Computed values

We ran DFT-PBEsol on VZr2CN2 (Immm) and found that its net magnetic moment is 0.00 μB per formula unit.